{"compound": "ordered Cd0.25Hg0.75S0.25Te0.75", "space_group": "Amm2, No. 38", "system": "+0.8% (001) biaxial strain", "method": "GAM", "remark": "without LO-TO splitting", "highest Γ-point phonon frequency [cm-1]": 176}
{"compound": "Ta3Cr2", "space_group": "I4/mmm, No. 139", "system": "using the Ta3Mo2 cell parameters", "method": "r2SCAN", "remark": "without LO-TO splitting", "highest Γ-point phonon frequency [cm-1]": 231}
{"compound": "ZnSiBi2", "space_group": "I-42d, No. 122", "method": "PBEsol", "remark": "without LO-TO splitting", "highest Γ-point phonon frequency [cm-1]": 301}
{"compound": "SrCo2F6", "space_group": "P-31m, No. 162", "method": "r2SCAN+U", "remark": "without LO-TO splitting", "highest Γ-point phonon frequency [cm-1]": 455}
{"compound": "ordered VTa0.5Nb0.5C2", "space_group": "Pmm2, No. 25", "method": "MACE-MPA-0 (machine-learned potential)", "remark": "without LO-TO splitting", "highest Γ-point phonon frequency [cm-1]": 643}
{"compound": "BeHg4S4Se", "space_group": "R3m", "method": "PBEsol", "remark": "doubtful: differences from other cells or methods may come from unequal k-meshes, smearings or other settings; without LO-TO splitting", "highest Γ-point phonon frequency [cm-1]": 587}
{"compound": "CsClO3", "space_group": "R3m", "method": "r2SCAN", "remark": "without LO-TO splitting", "highest Γ-point phonon frequency [cm-1]": 949}
{"compound": "Ca2ZnGa3Al4", "space_group": "P-4m2", "method": "PBEsol", "remark": "without LO-TO splitting", "highest Γ-point phonon frequency [cm-1]": 348}